## tetragonal Hg1 Pb2 S2 Te1 (I-4m2, #119)
AK13 results
CBM effective mass: 1.44 m_0